Computed values

o'-P2O5 [Pnma] by r²SCAN => unit cell volume (28 atoms) 327.3 Å³, volume per atom 11.69 Å³
Al4W3N8 (aluminum tungsten nitride) [P6_3/mmc] by r²SCAN => unit cell volume (30 atoms) 281.1 Å³
Sn2Mn6YSi2Ge2 [P6/mmm] by MACE-MPA-0 (machine-learned potential) => unit cell volume 200.1 Å³, number of atoms in the cell 13, volume per atom 15.39 Å³
LiZnAlF6 (lithium zinc aluminum fluoride) [P312] by r²SCAN => unit cell volume 95.85 Å³, number of formula units Z 1
Bi7O5F11 [C2] by optB86b-vdW => unit cell volume 687.7 Å³, number of atoms in the cell 46
La3Pd4As4 (lanthanum palladium arsenide) [Immm] by r²SCAN => unit cell volume (22 atoms) 467.9 Å³
NaCd2AuS4 (sodium cadmium gold sulfide) [Cmmm] by r2SCANh => unit cell volume (16 atoms) 334.6 Å³
VCuAl2 intermetallic [P4/mmm] by r2SCAN+rVV10 => unit cell volume (Z = 1) 53.68 Å³
InGeGaTe3 [Fmm2] by HSE => unit cell volume 670.8 Å³, number of formula units Z 4
La2Ca3Si4B4O20 [P-1] by HSE => unit cell volume (Z = 1) 373.2 Å³, volume per atom 11.31 Å³
Sr3Ga2O6 (strontium gallium oxide) [P1] by r2SCAN+rVV10 => unit cell volume (Z = 3) 527.3 Å³, volume per atom 15.98 Å³
Hf5Zr3In2Bi2 intermetallic [Imm2] by r²SCAN => unit cell volume 539.9 Å³, number of formula units Z 2, volume per atom 22.50 Å³
RbTlZn2Bi2 [P-3m1] by GGA-PBEsol => unit cell volume 190.2 Å³, number of atoms in the cell 6
MgS (magnesium sulfide) [P4_2/mnm] by GGA-PBEsol => unit cell volume (Z = 4) 188.1 Å³
RbReN2F2 [C2/c] by GGA-PBEsol => unit cell volume (24 atoms) 403.9 Å³
Ca2Au6Ge3 [P-62m] by r²SCAN => unit cell volume 227.8 Å³, number of formula units Z 1
Ba3ZrSn2O9 (barium zirconium tin oxide) [P4/mmm] by r²SCAN => unit cell volume (15 atoms) 216.0 Å³
B1 ZrC by LDA => unit cell volume 99.98 Å³, number of atoms in the cell 8, volume per atom 12.50 Å³
Mn3Co2Ge5 (manganese cobalt germanide) [P2/m] by r²SCAN => unit cell volume (Z = 6) 907.2 Å³
In2SeS [Cm] by PBE+D3(BJ) => unit cell volume 666.9 Å³, number of atoms in the cell 24
half-Heusler BiPdY by r2SCAN+rVV10 => unit cell volume 295.0 Å³, number of atoms in the cell 12, volume per atom 24.58 Å³
YSc2InN4 (yttrium scandium indium nitride) [I-4m2] by PET-OMAD-S (machine-learned potential) => unit cell volume 197.4 Å³, number of formula units Z 2
HgCdS2 (mercury cadmium sulfide) [Cm] by Stillinger-Weber (force field) => unit cell volume 599.6 Å³, number of atoms in the cell 24
Mg3Zn2Cd3S8 (magnesium zinc cadmium sulfide) [Pm] by r²SCAN => unit cell volume (16 atoms) 364.9 Å³
TiSi2O6 [C222] by GGA-PBEsol => unit cell volume (18 atoms) 283.4 Å³
Pb4GeS4Se [R3m] by MACE-MPA-0 (machine-learned potential) => unit cell volume (hexagonal axes, 30 atoms) 792.0 Å³, volume per atom 26.40 Å³
c-BAs by LAK => unit cell volume (8 atoms) 112.7 Å³, volume per atom 14.08 Å³
Xe [Im-3m] by LDA => unit cell volume 100.9 Å³, number of atoms in the cell 2
Li4HfTe4 [P2/m] by r²SCAN => unit cell volume 243.7 Å³, number of atoms in the cell 9
LiBS2 [I-42d] by r²SCAN => unit cell volume (Z = 4) 236.2 Å³
ZrH2Cl6 [C2/c] by r2SCAN+rVV10 => unit cell volume (Z = 4) 835.6 Å³
Mn3WO6 (manganese tungsten oxide) [R3] by PET-OMat-S (machine-learned potential) => unit cell volume (hexagonal axes, 30 atoms) 363.0 Å³, volume per atom 12.10 Å³